DFT results

compound, symmetry, case, method, remark, surface energy [J/m²]
CdCaTe2, "I-42d, No. 122", (103)-oriented surface, r2SCAN+rVV10, -, 0.4
InAg2Sc, "Fm-3m, No. 225", (111)-oriented surface, r2SCAN, perhaps lowered by a distortion, 1.2
Ti3BO, "Pnma, No. 62", (111)-oriented surface, PBEsol, -, 2.7
Mo2AsS2, P21/m, "(010) surface, 6.3 Å film", PET-OMAD-S (machine-learned potential), -, 1.4
BeZnGe2N4, "I-4, No. 82", (110)-oriented surface, r2SCAN, -, 2.1
SnAgNb4C2, "P-6m2, No. 187", "(11-20)-oriented surface, 6.3 Å thick film", LDA, doubtful: it includes the strain energy of another functional's geometry, 2.5
In5Y4Sr, "P4/mmm, No. 123", "(101)-oriented surface, 11.1 Å thick film", r2SCAN+SOC, doubtful: it includes the strain energy of another functional's geometry, 1.1
BeGeAs2, "I-42d, No. 122", (211)-oriented surface, r2SCAN+rVV10, -, 1.2
SnIrNp, "P-62m, No. 189", "(10-10)-oriented surface, 19.0 Å thick film", optPBE-vdW, doubtful: it includes the strain energy of another functional's geometry, 1.4
Zr4AsTe5, C2/m, (100) surface, r2SCAN, -, 0.1
PbTl2O4, "Fd-3m, No. 227", (311)-oriented surface, r2SCAN, perhaps lowered by a distortion, 0.6
PdBaGe, "P213, No. 198", "(001)-oriented surface, 13.5 Å thick film", r2SCAN+D3(BJ), -, 1.1
V2TiBaO8, "P-3m1, No. 164", "(0001)-oriented surface, outermost layer half a layer of Ba, subsurface O", r2SCAN, -, 0.6
Si2CSn, Fmm2, "(100) surface, 16.5 Å film", PET-OMat-S (machine-learned potential), -, 0.9
AgCu5, P4/mmm, "(110) surface, 3.7 Å film", MACE-MPA-0 (machine-learned potential), -, 1.2
ordered SrSe0.8Te0.2, "I4/m, No. 87", "(001)-oriented surface, 12.6 Å thick film", LDA, doubtful: it includes the strain energy of another functional's geometry, 0.4